Sr4SiP4 [P42/nmc], at 600 K by r²SCAN+rVV10 → frequency below which heat is carried (50%) 40 cm-1, frequency below which heat is carried (90%) 91 cm-1
Ti2Ru3Sn [P4/mmm] by DFT (r2SCAN) → volume 15 Å³ per atom
MnCo₅Al₄ [P4/mmm] by DFT (r2SCAN) → nearest neighbours (Co–Al) 2.44 Å, nearest neighbours (Mn–Co) 2.47 Å
C₂₀H₆F₁₀N₂ [P1̄] by r²SCAN+rVV10 → elastic constant (C45) 4.3 GPa, elastic constant (C46) 8.3 GPa, elastic constant (C56) 7.6 GPa